DFT results

Ge26Te3Se [Pm] was studied in r2SCAN+rVV10, where its unit cell volume equals 725.1 Å³, its number of formula units Z equals 1 and its volume per atom equals 24.17 Å³.
In5C3As [P63mc] was studied in PBEsol, where its cell volume equals 340.7 Å³, its number of formula units Z equals 2 and its volume per atom equals 18.93 Å³.
Within LDA, SrGeTe₂ [R-3m, #166] is found to have a cell volume (hexagonal axes) of 360.3 Å³ and a number of formula units Z of 3.
K3Na6AsP2 [Immm] was studied in LDA, where its unit cell volume equals 530.7 Å³ and its number of formula units Z equals 2.
Within r²SCAN, RuZnLaSr₃O₈ [Amm2, #38] is found to have a volume of the unit cell (Z = 2) of 387.5 Å³.
Within PBE, FeLiK₂F₆ [P-3m1, #164] is found to have a volume of the conventional unit cell of 149.7 Å³, a number of atoms in the cell of 10 and a volume per atom of 14.97 Å³.
Within AM05, BiLiH₆ [R-3, #148] is found to have a unit cell volume (hexagonal axes) of 254.9 Å³ and a number of formula units Z of 3.
Within rigid-ion Morse (force field), Sn₃Sr₄O₁₀ [I4/mmm, #139] is found to have a cell volume (34 atoms) of 480.0 Å³ and a volume per atom of 14.12 Å³.
Ti2TaNbNi2Ga10 [I4/mmm] was studied in SevenNet-l3i5 (machine-learned potential), where its volume of the conventional unit cell (32 atoms) equals 498.3 Å³.
Within PBEsol, magnesium fluorozirconate [Fm-3m, #225] is found to have a volume of the conventional unit cell (32 atoms) of 510.0 Å³.
ZrZnAg₂Te₄ [I-4, #82] was studied in SevenNet-l3i5 (machine-learned potential), where its volume of the conventional unit cell equals 537.5 Å³ and its number of formula units Z equals 2.
Co₄PtSc [F-43m, #216] was studied in SevenNet-l3i5 (machine-learned potential), where its unit cell volume (24 atoms) equals 319.8 Å³.